Computed values

I4/mmm Na2HgO2(001)/Fd-3m Si(111) junction, lattice match 3
functional: r²SCAN+rVV10
work of separation W_sep: 2.18 J m⁻²
shortest nearest-neighbour distance across the interface: 1.60 angstrom
dipole-induced potential shift at the interface: -1.23 eV

Pm-3m BaZrO3(100)/Fm-3m HfO2(111) junction
functional: r²SCAN+rVV10
work of separation W_sep: 1.65 J m⁻²
shortest nearest-neighbour distance across the interface: 2.00 angstrom
dipole-induced potential shift at the interface: -1.37 eV